According to PET-MAD-S 1.6 (machine-learned potential), MgSe2 [C2/m] has a volume of the unit cell (6 atoms) of 147.3 Å³ and a volume per atom of 24.54 Å³. According to DFT (r2SCAN), Cs2AgBiBr6 [Fm-3m] has a unit cell volume of 1458 Å³, a number of formula units Z of 4 and a volume per atom of 36.46 Å³. According to DFT (PBE), CsCl-type CoHf has a volume of the conventional unit cell (2 atoms) of 31.48 Å³ and a volume per atom of 15.74 Å³. At the DFT (r2SCAN) level, InTi3N [C2/m] shows a unit cell volume of 300.1 Å³ and a number of atoms in the cell of 20. According to DFT (r2SCAN), Ti2TaSiC4 [P3m1] has a unit-cell volume of 101.5 Å³, a number of atoms in the cell of 8 and a volume per atom of 12.68 Å³. According to DFT (PBEsol), Al2GaCu2 [P3m1] has a cell volume V of 72.77 Å³ and a number of atoms in the cell of 5. At the DFT (r2SCAN) level, Sn2TiHf3C2 [P3m1] shows a volume of the conventional unit cell of 133.9 Å³, a number of formula units Z of 1 and a volume per atom of 16.74 Å³. At the DFT (PBE) level, CoWSi2 [P4/mmm] shows a volume of the conventional unit cell (4 atoms) of 50.47 Å³ and a volume per atom of 12.62 Å³.